{"compound": "rutile SnO2", "space_group": "P42/mnm", "method": "TASK", "theoretical excess of the least direct gap over the band gap in TASK [eV]": 0.00}